{"compound": "HfSn2PtS8", "space_group": "C2/m", "method": "r²SCAN", "cell volume [Å³]": 546.8, "number of atoms in the cell": 24}